* YVGe3 (P63/mmc): DFT-r2SCAN volume per atom 18.5 Å^3/atom
* alpha″-Fe8N, (101) facet, 16.5-Å-thick slab: DFT-r2SCAN calculated bandgap energy 0.00 eV
* BiCuO2 (P63/mmc): HLE16 calculated bandgap energy 1.49 eV
* hexagonal BN(0001) on top of cubic CoSi2(111): r2SCAN+rVV10 (remark: an idealized interface; this method failed its lab check) frozen-ion A/C of the interface 4.0 m²/F, interface contribution to EOT (frozen ions) 1.4 angstrom
* AgAu6Ga (Amm2): DFT-r2SCAN Ag 4d orbital occupancy per atom 9.8, DOS-weighted average of E − EF over occupied Ag 4d states -4.71 eV, Au 5d orbital occupancy per atom 9.7, DOS-weighted average of E − EF over occupied Au 5d states -4.44 eV, Ga 4s orbital occupancy per atom 1.5, DOS-weighted average of E − EF over occupied Ga 4s states -6.27 eV
* RbLuO2 (P63/mmc), Cu(i)[0], periodic cell with 32 atoms: DFT-HSE06 calculated widest band gap in the vicinity of the Fermi level 3.858 eV, calculated highest occupied to lowest unoccupied eigenvalue gap 0.000 eV
* C18H12Fe2O7S (P-1): r2SCAN+rVV10 energy above hull (E_hull) 300 meV atom⁻¹, cohesive energy (E_coh) 5.28 eV per atom, mass density 1.87 g/cc
* MgIn2TiO6 (R3): DFT-r2SCAN avg. on-site spring constant k of Mg 159 N/m, avg. on-site spring constant k of In 265 N/m, avg. on-site spring constant k of Ti 331 N/m, avg. on-site spring constant k of O 198 N/m
* Sn7SiC4Ge4 (Cm): DFT-r2SCAN density of electronic states g(E) within roughly 0.4 eV on either side of the Fermi level 0.074 states/eV per atom, mixing enthalpy with respect to Pmc21 Si2CGe and Pmc21 Sn2CGe -0.968 meV atom⁻¹
* Ba4Nb2O9 (P63/m), electrons: r2SCAN+SOC thermopower S with 1e+18 carriers/cm³ at room temperature -610 μV/K, thermopower S with 1e+19 carriers/cm³ at room temperature -412 μV/K, thermopower S with 1e+20 carriers/cm³ at room temperature -218 μV/K, thermopower S with 1e+21 carriers/cm³ at room temperature -65 μV/K
* amorphous Sr37Al35Si28 oxide: r2SCAN with HSE06's shift (remark: a learned potential made the glass) calculated optical band gap (Tauc) 5.748 eV, RI at 633 nm 1.634
* Cs6Cd2O5 (Cm): DFT-HSE06 calculated direct band gap 2.84 eV, calculated Eg^SOC 2.65 eV
* Ba3Ca3Mo2N8 (P212121): r2SCAN+SOC valence-band spin splitting 0.00 meV, CB spin splitting 7 meV
* Sr2FeCrAsO3 (P4/nmm), calculated at 300 K: DFT-r2SCAN lattice thermal conductivity 5.8 W m-1 K-1, kL (no isotope scattering) 5.8 W m-1 K-1, phonon thermal conductivity for a grain size of 100 nm 3.8 W m-1 K-1, lattice contribution to the thermal diffusivity 2.5 mm²/s, volumetric specific heat at constant volume 2.32 MJ/(m³ K), Cv-weighted anharmonic phonon linewidth as % of frequency 1.7
* YNiRh (P-6m2), at the lattice parameters of YNiCu: BEEF-vdW density of electronic states g(E) within roughly 0.2 eV on either side of the Fermi level 0.401 states/eV per atom, mean Fermi speed 2.424 10⁵ m/s, max. atomic spin moment ms 0.000 μB
* Cu3TaTeS3 (R3m): DFT-r2SCAN maximum thickness-shear-mode (TSM) coupling coefficient k² 1.2 %, largest thin-film piezoelectric coefficient e31,f 0.16 C m⁻², largest energy harvesting figure of merit e31,f²/ε 0.44 GPa
* MnFe(PO4)2 (Pmn21): r2SCAN+U K0 53 GPa
* copper thiophosphate (Pmn21): DFT-r2SCAN net magnetic moment μ 0.00 μ_B/atom
* ZnMn2SnO6 (R3): r2SCAN+U me* in the ab plane 1.3 m₀, c-axis electron effective mass 0.96 m₀
* K2PbGeBr6 (R3): r2SCAN+rVV10 Vzz at the Pb nucleus 2.30 ×10²¹ V/m², electric field gradient asymmetry η at the lead nucleus 0.00, Vzz at the Ge nucleus 0.28 ×10²¹ V/m², electric field gradient asymmetry η at the germanium nucleus 0.00, absolute value of eQV_zz/h at the germanium nucleus 1.33 MHz, highest Ge NQR frequency 0.221 MHz
* YInN (P3m1), 2 + 2 superlattice: PET-OMat-S (machine-learned potential) volume per atom 18.6 Å^3/atom
* CsZr2(AsO4)3 (R-3c): DFT-r2SCAN volume per atom 16.5 Å^3/atom
* Sr4SeS2Te (Pmmm): DFT-HSE06 calculated minimum direct band gap 2.867 eV
* Fe2Co3Ir2 (C2/m): r2SCAN+SOC spin magnetisation 1.63 T